DFT results

We ran DFT (PBEsol) on Pt2Cu3Al3 (P-6m2) and found that its cell volume V is 117.4 Å³ and its number of atoms in the cell is 8. When Sr3InFeO6 (R-3c) is calculated with PBE+U, the cell volume V (hexagonal axes) is 951.1 Å³ and the number of atoms in the cell is 66. We ran r2SCAN+rVV10 on CdZnTe2 (P-4m2) and found that its cell volume V is 124.9 Å³ and its number of formula units Z is 1. We ran DFT (PBEsol) on SnSi3Ge4 (Pmm2) and found that its cell volume V is 182.6 Å³, its number of formula units Z is 1 and its volume per atom is 22.82 Å³. When V2OF5 (P1) is calculated with DFT (r2SCAN), the cell volume V (8 atoms) is 100.2 Å³. When Bi3FeO7 (C2221) is calculated with r2SCAN+rVV10, the cell volume V (Z = 4) is 593.6 Å³ and the volume per atom is 13.49 Å³. When Tm5Ni2Pd (I4/mcm) is calculated with DFT (r2SCAN), the cell volume V is 694.7 Å³ and the number of atoms in the cell is 32. When PuNi3-type YNi3 is calculated with SevenNet-l3i5 (machine-learned potential), the cell volume V (hexagonal axes, 36 atoms) is 519.8 Å³ and the volume per atom is 14.44 Å³. When NaFeMnO4 (Imma) is calculated with PET-OMat-S (machine-learned potential) (remark: not the ground state), the cell volume V (Z = 4) is 324.9 Å³ and the volume per atom is 11.60 Å³. We ran DFT (PBEsol) on AuCuBr6 (R-3) and found that its cell volume V (hexagonal axes) is 627.7 Å³ and its number of atoms in the cell is 24. When NbAg4 (R-3m) is calculated with PET-OMat-S (machine-learned potential), the cell volume V (hexagonal axes) is 268.5 Å³ and the number of atoms in the cell is 15. We ran r2SCAN+rVV10 on LaAsO3 (P21/c) and found that its cell volume V (Z = 4) is 304.8 Å³ and its volume per atom is 15.24 Å³. When BaRh2Sb (R-3m) is calculated with PET-OMat-S (machine-learned potential), the cell volume V (hexagonal axes) is 302.3 Å³ and the number of atoms in the cell is 12. When Y2ScAlO6 (P21/c) is calculated with MACE-MPA-0 (machine-learned potential), the cell volume V is 230.4 Å³, the number of formula units Z is 2 and the volume per atom is 11.52 Å³. We ran DFT (r2SCAN) on CaMgS2 (Fd-3m) and found that its cell volume V (Z = 16) is 1296 Å³ and its volume per atom is 20.25 Å³. When TiCoSi4 (Amm2) is calculated with DFT-LDA, the cell volume V (12 atoms) is 150.1 Å³. When CuSnAsSe (R3m) is calculated with hybrid DFT (HSE06), the cell volume V (hexagonal axes) is 294.7 Å³, the number of atoms in the cell is 12 and the volume per atom is 24.56 Å³. When ScRuGa3 (Pm-3m) is calculated with DFT (r2SCAN), the cell volume V is 240.5 Å³ and the number of atoms in the cell is 15. When Nb3Ru4Zn (P4/mmm) is calculated with DFT (r2SCAN), the cell volume V (8 atoms) is 121.0 Å³. When Mg2ZrTiO6 (P4/mmm) is calculated with rigid-ion Morse (force field), the cell volume V (10 atoms) is 126.7 Å³. We ran DFT (PBEsol) on K3OBr (Pm-3m) and found that its cell volume V (5 atoms) is 138.6 Å³ and its volume per atom is 27.71 Å³. When NbBr5 (P-1) is calculated with r2SCAN+rVV10, the cell volume V is 367.6 Å³ and the number of atoms in the cell is 12. When HgCd3O4 (Pmmm) is calculated with DFT (r2SCAN), the cell volume V is 107.0 Å³ and the number of formula units Z is 1. When HZO (HfZrO4) (P-4m2) is calculated with AM05, the cell volume V is 65.82 Å³ and the number of atoms in the cell is 6.